Simulation summary

When B4CrSm (#55) (temperature: 300, mass of: Sm, mass: 24.0) is calculated with Boltzmann equation in r2SCAN, with Sm's mass set to 24, the mean relative phonon linewidth at 300 K (BTE, r2SCAN, one element's mass changed) is 0.27 %, the relative coherence contribution to the lattice thermal conductivity at 300 K (BTE, r2SCAN, one element's mass changed) is 0.72 %, the relative weight of four-phonon processes in the scattering of heat-conducting phonons at 300 K after changing the mass of one atomic species (r2SCAN Boltzmann transport) is 0.70 % and the κ-weighted median phonon MFP at 300 K with mass substitution on one element (Boltzmann transport, r2SCAN meta-GGA) is 161.2 nm.